Simulation summary

Within DFT (r2SCAN), Au3Zn2 (Fdd2, orthorhombic) (remark: metallic, and in good metals electrons carry most of the heat) is found to have a bulk over shear modulus of 3.94, a longitudinal sound speed of 3.51 km/s, a transverse sound speed of 1.53 km/s, a mean sound speed of 1.73 km/s, a Debye temperature of 203 K and a minimum lattice thermal conductivity of 0.57 W/(m K). monoclinic Cu6Sn5 was studied in DFT (r2SCAN), where its electrons per atom (filled shells, Cu 3d) equals 9.7, its band centre from the Fermi level (filled shells, Cu 3d) equals -3.64 eV, its electrons per atom (filled shells, Sn 5s) equals 1.6, its band centre from the Fermi level (filled shells, Sn 5s) equals -7.42 eV, its electrons per atom (filled shells, Sn 5p) equals 2.9 and its band centre from the Fermi level (filled shells, Sn 5p) equals -3.56 eV. FeGeAsO (Pmc21, orthorhombic) was studied in DFT (r2SCAN), where its quadrupole coupling size (O) equals 3.68 MHz and its highest NQR line (O) equals 1.10 MHz. CaY2Ni9 (R-3m, rhombohedral) was studied in DFT (r2SCAN), where its states at the Fermi level equals 0.69 per eV per atom. Within r²SCAN+U+rVV10, VOCl (Pmmn, orthorhombic) is found to have an elastic constant (C11) of 145 GPa, an elastic constant (C12) of 43.7 GPa, an elastic constant (C13) of 16.3 GPa, an elastic constant (C22) of 187 GPa, an elastic constant (C23) of 17.6 GPa and an elastic constant (C33) of 34.0 GPa. Within SevenNet-0 (machine-learned potential), Sr3Pb2O7 (Cmcm, orthorhombic) is found to have a volume of 16.2 Å³/atom. Within DFT (r2SCAN), wurtz-stannite Li2CdSnS4 is found to have a rms displacement at 298 K (Sn, a) of 0.104 Å, a rms displacement at 298 K (Sn, b) of 0.111 Å, a rms displacement at 298 K (Sn, c) of 0.111 Å, a rms displacement at 298 K (S, a) of 0.119 Å, a rms displacement at 298 K (S, b) of 0.121 Å and a rms displacement at 298 K (S, c) of 0.122 Å. Within r²SCAN+rVV10, Fr4O5At (I4, tetragonal) is found to have a distance to the next valence band of its spin of 0.00 eV. Within r²SCAN+rVV10, a neutral S vacancy in AgBi6S9 (C2/m) (site 4i at 0.28 0 0.62, S-rich) (remark: ends as Bi on S's site beside a vacancy of Bi) is found to have a unrelaxed formation energy of 2.21 eV and a change of net moment of 0.0 μB. Within r²SCAN+rVV10, Sn5S6 (C2/m) is found to have an elastic constant (C46) of 13.2 GPa. Within r²SCAN+rVV10 with HSE06 band edges, zinc-blende ZnTe (110) deposited on SiO2 (100) [P41212] is found to have a valence offset (film less substrate) of 3.06 eV and a conduction offset (film less substrate) of -2.46 eV. P-3m1 CaCd2As2(0001) on R-3m CaCN2(01-12) was studied in r²SCAN+rVV10 with HSE06 band edges, where its valence offset (film less substrate) equals 2.27 eV and its conduction offset (film less substrate) equals -1.67 eV.